## Cu2MgO4 (space group I4_1/a)
DFT (r2SCAN) results
axial strain ε_a (%) at a volume strain of 1%: 0.38
percentage change in lattice constant c for a volume change of 1%: 0.25

## TaB2(10-11)/LaZn(110) interface
r2SCAN+rVV10 results
W_sep: 2.54 J m-2
closest atomic contact across the interface: 2.26 angstrom
work function difference (TaB2 minus LaZn): 1.42 eV

## HoCuPb (space group P6_3mc)
r2SCAN with spin–orbit coupling results
remark: The undoped crystal's own electrons and holes change the coefficient by 10 μV/K or more up to 10²⁰ per cm³ at 300 K, up to 10²⁰ at 600 K and up to 10²¹ at 900 K, and the second set's often at heavier doping and lower temperature too. Those values, of which some even have their sign reversed, hang on the overlap, and on giving electrons and holes the same relaxation time. r2SCAN can close a real gap. In the DFT code and without spin-orbit coupling, HSE06 gives these bands no gap
undoped a-axis Seebeck coefficient at 300 K: -14 μV/K
undoped a-axis Seebeck coefficient at 600 K: -26 μV/K
undoped a-axis Seebeck coefficient at 900 K: -33 μV/K
thermopower S (undoped, c direction, 300 K): -18 μV/K
thermopower S (undoped, c direction, 600 K): -31 μV/K
thermopower S (undoped, c direction, 900 K): -37 μV/K

## Nb6InS8 (space group P3), neutral S-on-Nb antisite (site 1 of 2), 30-atom cell, from the pure elements
hybrid DFT (HSE06) results
remark: doubtful: it includes the strain energy of another functional's geometry
energy of formation: 3.96 eV

## La3NpP2N8 (space group P-3m1)
DFT (r2SCAN) results
calculated E_g^dir: 0.58 eV

## C14H18O12S2Zn (space group P-1)
r2SCAN+rVV10 shifted to the HSE06 gap results
RI at 589 nm (vibration direction 19° from b): 1.57
refractive index at 589 nm for light polarized at 24° to a: 1.87
refractive index at 589 nm at 15° to the c axis: 1.97

## SrPd2Ge (space group Pnma)
DFT (r2SCAN) results
PDOS(E_F) of strontium 4d orbitals per eV per atom of Sr: 0.29
PDOS(E_F) of palladium 4d orbitals per eV per atom of Pd: 0.23
PDOS(E_F) of germanium 4s orbitals per eV per atom of Ge: 0.036
PDOS(E_F) of germanium 4p orbitals per eV per atom of Ge: 0.57

## VCr3As4 (space group P2/m)
r2SCAN with spin–orbit coupling results
V orbital moment for magnetization along the b axis: -0.026 μB

## Ca3Au4Sb2 (space group C2/m)
DFT (r2SCAN) results
PDOS(E_F) of calcium 3d orbitals per eV per atom of Ca: 0.17
PDOS(E_F) of gold 5d orbitals per eV per atom of Au: 0.075
PDOS(E_F) of antimony 5s orbitals per eV per atom of Sb: 0.013
PDOS(E_F) of antimony 5p orbitals per eV per atom of Sb: 0.36

## Ba3Ni2O6 (space group I4/mmm)
DFT (r2SCAN) results
formation energy per atom: -2.05 eV per atom

## BaIrIn2 (space group Cmcm)
DFT (r2SCAN) results
superconducting gap Δ: 0.035 meV
London penetration length: 64 nm
coherence length: 2300 nm
phonon-enhanced Sommerfeld coefficient: 6.1 mJ/(K² mol of formula units)
density of states at the Fermi level for both spins: 0.45 per eV per atom
plasma energy ħω_p: 3.7 eV

## Ba6N2Te3 (space group R-3c)
r2SCAN+rVV10 results
ab-plane effective electron mass: 1.9 m₀
effective mass of electrons along the crystallographic c axis: 0.48 m₀

## C15H13N3O3 (space group P-1)
r2SCAN with spin–orbit coupling results
VB spin splitting: 0.00 meV
linear-in-k valence-band spin-splitting parameter: 0.00 eV Å
spin-orbit-induced spin splitting in the conduction band: 0.00 meV
linear spin-splitting coefficient of the conduction band: 0.00 eV Å

## RbPuGeSe3 (space group P2_1/m)
r2SCAN+rVV10 results
size of the spin moment per plutonium atom with spin-orbit interaction included: 4.63 μB
total spin moment M_spin with spin–orbit coupling (SOC): 4.86 μB per formula unit

## 1T-germanium ditelluride, (11-20)-oriented surface
r2SCAN+D4 results
surface energy: 0.07 J m-2

## CaB5O7F3 (space group Cmc21)
DFT (r2SCAN) results
constant-volume specific heat capacity at 298 K: 0.828 J/(g K)